triclinic LaNbV2Se5 (space group P1, no. 1) / r2SCAN+rVV10 / magnetic moment per atom: 0.00 Bohr magnetons per atom
AgAl11O17 (space group Ama2) / r²SCAN / calculated band-gap energy: 3.64 eV
orthorhombic V12Ge3As (space group Pmmm, no. 47) / r²SCAN / As-site Vzz: -0.40 ×10²¹ V/m² / η of the EFG at As: 0.63 / magnitude of the As quadrupole coupling constant: 2.98 MHz / highest-frequency As NQR line: 1.58 MHz
hexagonal Fe2(SeO3)3 (space group P63/m, no. 176) / PBE+D3 (remark: D3 may have made this false) / calculated band-gap energy: 1.12 eV
tetragonal LaCu2BiO2Te2 (space group P4mm, no. 99) / GGA-PBEsol / formation enthalpy: -1.23 eV atom⁻¹
monoclinic BaCaCoN2 (space group C2/m, no. 12) / r²SCAN / bulk/shear modulus ratio: 2.32 / compressional wave velocity: 4.45 km s⁻¹ / transverse speed of sound: 2.33 km s⁻¹ / average sound velocity: 2.60 km s⁻¹ / Debye characteristic temperature: 290 K / minimum lattice thermal conductivity: 0.71 W m-1 K-1
monoclinic K2CdBr2Cl2 (space group C2/m, no. 12), -1.5% biaxial strain in the (001) plane / HSE / calculated minimum direct energy gap: 4.761 eV / strain energy per atom: 1.082 meV per atom / mean in-plane stress σ∥ (positive = tensile): -0.370 GPa
orthorhombic Na3AgO2 (space group Ibam, no. 72), H interstitial defect (H_{i}) / r2SCAN with HSE06 band edges / luminescence band width at room temperature for capture of a hole by the defect with charge 0: 0.56 eV